{"compound": "GdBiV2O8", "space_group": "I-4m2", "method": "DFT-PBE", "total magnetic moment [μB per formula unit]": 7.00}
{"compound": "rhombohedral AgVO3 (silver metavanadate)", "space_group": "#148", "method": "DFT-r2SCAN", "magnetic moment per formula unit [μB]": 0.00}
{"compound": "Hf3RhCo2", "space_group": "P4/mmm", "method": "N12", "magnetic moment [μB per formula unit]": 1.34}
{"compound": "tetragonal Be2ZnN2", "space_group": "#137", "method": "DFT-HSE06", "M_tot [μB per formula unit]": 0.00}
{"compound": "tetragonal AgTiZr2", "space_group": "#123", "method": "optB86b-vdW", "magnetic moment per formula unit [μB]": 0.00}
{"compound": "Li2ReBr6", "space_group": "P-31m", "method": "rVV10", "remark": "not the ground state", "magnetic moment [μB per formula unit]": 3.00}
{"compound": "VO(OH)", "space_group": "Pnma", "method": "DFT-r2SCAN", "net magnetic moment [μB/formula unit]": 2.0}
{"compound": "tetragonal Li7Co", "space_group": "#139", "method": "DFT-r2SCAN", "remark": "another spin order may be lower", "M_tot [μB per formula unit]": 1.67}
{"compound": "Rb2Pt3PuS6", "space_group": "Fmmm", "method": "r2SCAN+rVV10", "total magnetic moment [μB per formula unit]": 0.00}
{"compound": "KTh2Nb3O12", "space_group": "Cmc21", "method": "DFT-r2SCAN", "net magnetisation per formula unit [Bohr magnetons]": 0.00}
{"compound": "orthorhombic GaFe2Mn", "space_group": "#71", "method": "DFT-HSE06", "magnetic moment per formula unit [μB]": 9.63}
{"compound": "rhombohedral InGd", "space_group": "#166", "method": "DFT-r2SCAN", "remark": "another spin order may be lower", "total magnetic moment [μB per formula unit]": 7.41}
{"compound": "tetragonal Cr2MnO6", "space_group": "#136", "method": "r2SCAN+U", "total spin moment per formula unit [μB]": 7.00}
{"compound": "monoclinic Pa2TlRb3Se6", "space_group": "#12", "method": "r2SCAN+rVV10", "total magnetic moment [μB per formula unit]": 0.00}
{"compound": "Ga8SbAs7", "space_group": "F-43m", "method": "DFT-HSE06", "magnetic moment [μB per formula unit]": 0.00}
{"compound": "trigonal WFeS3Se", "space_group": "#156", "method": "rev-vdW-DF2", "remark": "another spin order may be lower", "total magnetic moment [μB/formula unit]": 1.71}